Calculated properties

crystal	space group	theory	formation energy referenced to the I-4 phases of In5As4Sb and In5P4Sb [meV/atom]
In5AsP3Sb	P1	DFT (PBEsol)	1.176